Computed values

C14 TaCr2 was studied in r2SCAN, where its imaginary dielectric function ε_2 (interband only) at 3 eV equals 24 and its imaginary dielectric function ε_2 (interband only) at 5 eV equals 12.
Within r2SCAN, ScPdAg in Cmcm, no. 63 is found to have a dip position in the reflection spectrum of 400 nm and a R at the reflectance dip of 36 %.
beta-Si3N4 in P63/m was studied in G0W0@r2SCAN, before the exciton, where its calculated G0W0 band gap without excitonic effects equals 6.75 eV.
Within r2SCAN, a (100)-oriented B2 ruthenium monosilicide surface (terminated by half a layer of Si over Ru) is found to have an outward relaxation of surface Si atoms relative to the slab center of -0.33 angstrom.
Within r2SCAN, DyFeC2 in Amm2, no. 38 is found to have a bulk modulus K of 154 GPa.
The (100) surface of Y2Al in Pnma (ending in Y over Al) was studied in r2SCAN, where its work function φ equals 3.34 eV.
HgC12N6H8Br2 in P-1, no. 2 was studied in r2SCAN+rVV10 shifted to the HSE06 gap, where its calculated energy difference ΔE (absorption onset minus band gap) equals 0.04 eV, its direct optical absorption onset E_onset at 10 μm⁻¹ equals 3.82 eV, its α_dir(589 nm) equals 0.00 per μm and its maximum theoretical PV efficiency for a 0.5-micrometer-thick absorber (direct absorption only) equals 9.8 %.
Ag2SF in Imma, no. 74 was studied in r2SCAN, where its elastic modulus c44 equals 8.9 GPa, its elastic modulus c55 equals 9.2 GPa and its elastic modulus c66 equals 8.4 GPa.
ScZn5 in C2/m was studied in r2SCAN, where its atomic volume equals 15.7 Å^3/atom.
Within r2SCAN, ordered Hg0.5Zn0.5S in Cm, no. 8 is found to have a shear modulus μ of 23.2 GPa, a Young's modulus of elasticity of 62.5 GPa, a Poisson's coefficient ν of 0.35, a calculated density of 6.09 g/cc, a bulk modulus of 67.4 GPa and a universal elastic anisotropy index of 1.0.
ordered AlP0.8Sb0.2 in Imm2, no. 44 was studied in r2SCAN, where its lowest optical-branch frequency at the BZ center (negative for an imaginary mode) equals 76.31 cm-1, its mean phonon thermal conductivity κ_ph at a temperature of 300 K equals 32.77 W/mK and its average κ_L at 300 K (isotopically pure) equals 33.10 W/mK.
Within HSE06, SrCaCu2O4 in I4/mmm, no. 139 is found to have a calculated band gap E_g of 2.27 eV.
Interstitial Li in α-PbO in P4/nmm (in the growth that favours it most) was studied in r2SCAN+rVV10 with HSE06 band edges, where its midgap formation energy equals 1.05 eV.
Within r2SCAN with HSE06 band edges, P on Si's site in MgSiO3 in Pbca (site 8c at 0.05 0.73 0.66) is found to have a number of unpaired electrons in the +1 charge state of 0.00, a number of unpaired electrons in the 0 charge state of 1 and a number of unpaired electrons in the -1 charge state of 0.00.
Aluminum-site lead (Pb_{Al}) (next to 6 Al and 6 Mn) in MnAl2 in Cmcm, no. 63 (1 out of 24) was studied in r2SCAN (remark: not the ground state), where its density of states within about 0.4 eV of the Fermi energy equals 0.453 states/eV per atom, its near-E_F spin polarization equals -24.89 %, its total spin magnetic moment of the cell equals 29.35 μB and its maximum local spin moment equals 2.923 μB.
Ag2BeGeS4 in I-4, no. 82 was studied in r2SCAN + spin-orbit coupling, where its SOC-induced valence-band spin splitting equals 2 meV, its VB spin-splitting coefficient α equals 0.07 eV Å and its spin splitting of the conduction band equals 0.00 meV.
MgY3C in Pm-3m, no. 221 was studied in SCAN+rVV10, where its atomic volume equals 24.6 Å^3/atom.
A hafnium antisite on the tin site (Hf_{Sn}) in HfSnSi2O7 in C2, no. 5 was studied in HSE06 (remark: further charges may be stable), where its (2+/+) CTL above the VBM equals 3.07 eV, its (2+/+) CTL below the CBM equals 1.09 eV, its (+/0) CTL above the VBM equals 3.10 eV and its (+/0) CTL below the CBM equals 1.06 eV.
LaY2PuO8 in Cmmm was studied in r2SCAN, where its hole mass along the a-axis equals 0.36 m₀ and its m*_h,∥c equals 7.6 m₀.
pyrochlore lanthanum stannate (temperature: 300, grain: 20, mass of: La, mass: 24.3) was studied in Boltzmann equation in the hybrid HSE06, with La's mass set to 24.3, where its direction-averaged lattice thermal conductivity κ_lat at 300 K from the HSE06 phonon BTE with one element's atomic mass altered equals 7.59 W/mK, its largest eigenvalue of the κ_l tensor at 300 K (Peierls–Boltzmann equation, HSE06, mass of one species rescaled) equals 7.59 W/mK, its lowest directional κ_L at 300 K from the HSE06 phonon Boltzmann transport equation with one element's mass modified equals 7.59 W/mK, its lattice thermal conductivity anisotropy ratio κ_max/κ_min at 300 K (BTE, HSE06, one element's mass changed) equals 1.00, its mean lattice thermal conductivity κ_l at 300 K from HSE06 Boltzmann transport, with all elements monoisotopic and one assigned a different mass equals 7.70 W/mK and its average phonon linewidth-to-frequency ratio at 300 K from the HSE06 Boltzmann transport equation with the mass of one element altered equals 1.86 %.
Within r2SCAN+rVV10 with HSE06 band edges, monolayer Mo0.5W0.5Se2 stacked on monolayer WSe2 (remark: this method failed a lab check: barrier for holes) is found to have a valence-band edge of WSe2 above that of Mo0.5W0.5Se2 of 0.182 eV.
TiPtZnIn in F-43m was studied in PBEsol, where its bulk modulus K equals 148 GPa.
Within r2SCAN, La3Pd4Zn4 in Immm, no. 71 is found to have a percent change in lattice parameter a per 1% change in volume of 0.25, a percent change in lattice parameter b per 1% change in volume of 0.40 and a linear strain along c (%) per 1% increase in volume of 0.35.
Rb4LiMn3Br12 in Im-3m was studied in r2SCAN+U+rVV10, where its electron occupation of the 4p subshell per rubidium atom equals 6.0, its E_F-referenced center of mass of the occupied Rb 4p partial DOS equals -9.83 eV, its electron occupation of the 3d subshell per manganese atom equals 5.2, its E_F-referenced center of mass of the occupied Mn 3d partial DOS equals -3.87 eV, its electron occupation of the 4p subshell per bromine atom equals 5.6 and its E_F-referenced center of mass of the occupied Br 4p partial DOS equals -1.98 eV.